First-principles data

According to r²SCAN, MgPd3Sb2 (C2/m, monoclinic) has an energy above the convex hull of 95 meV atom⁻¹, an E_coh of 3.65 eV atom⁻¹, a DOS at the Fermi level of 0.37 per eV per atom, a Sommerfeld parameter γ from the bare DOS at EF of 5.28 mJ/(mol K²), a density ρ of 8.47 g cm⁻³ and a SOC-corrected formation energy of -0.457 eV atom⁻¹. According to PBEsol+DMFT at 600 K with a fixed double counting, DyNiZn (Pnma, orthorhombic) (double counting: fixed, bands: pbesol, kelvin: 600) (remark: 4f levels left out) has a magnetic-ion share of the DMFT DOS at the gap edge where that share is smaller (0 if gapless or if a wide band sets the gap) of 0.00 % and an electronic heat capacity coefficient by DMFT of 4.47 mJ/(mol K²).